Computed values

| Crystal | Symmetry | Case | Functional | Result |
|---|---|---|---|---|
| Ca6Sb3O2 | I4/mmm, No. 139 | - | r2SCAN+rVV10 | oxygen electric field gradient (Vzz) -0.83 ×10²¹ V/m²; quadrupole asymmetry parameter for oxygen 0.00; magnitude of the O quadrupole coupling constant 0.516 MHz; O NQR frequency ν_NQR (highest line) 0.155 MHz |
| IrSe2F | R3m, No. 160 | at 600 kelvin | r2SCAN+rVV10 | frequency at 50% cumulative lattice thermal conductivity for 100 nm grains 59 cm-1; frequency at 90% cumulative lattice thermal conductivity for 100 nm grains 147 cm-1 |
| VMnMg2O6 | P1, No. 1 | - | r2SCAN+U | electron effective mass m* 3.20 m0 |
| Al6CuRu2 | C2/c, No. 15 | uniaxially strained by -1% along [010] | r2SCAN | longest Ru bond length in the first coordination shell 2.521 Å; average Poisson strain 0.377 % |